Calculated properties

Au2AgZn (P4/mmm) by HSE06 -> D(E) averaged from about 0.2 eV below to about 0.2 eV above E<sub>F</sub> 0.243 states/eV per atom, ⟨v<sub>F</sub>⟩ 11.29 10⁵ m/s
hexagonal Sr<sub>2</sub>Pt (P-62m) by r2SCAN -> 5d orbital population per Pt atom (occupied states) 9.6, normalized first moment of the occupied Pt 5d projected density of states about E<sub>F</sub> -2.81 eV
tetragonal Mg<sub>2</sub>LaAg<sub>2</sub> (I4/mmm) by PBEsol -> lowest optical-branch frequency at the BZ center (negative for an imaginary mode) 82.64 cm^-1, phonon contribution to the basal-plane electrical resistivity at room temperature 16.76 μΩ-cm, ρ<sub>ph</sub>(300 K) along c 18.60 μΩ-cm, λ 0.382, electron mean free path (EMFP) at room temperature 6.836 nm
CaSn2F6 (P-1), holes by r2SCAN + spin-orbit coupling -> maximum S²σ/τ at room temperature 10 ×10¹⁰ W/(m K² s), maximum S²σ/τ at 600 K 16 ×10¹⁰ W/(m K² s), maximum S²σ/τ at 900 K 17 ×10¹⁰ W/(m K² s)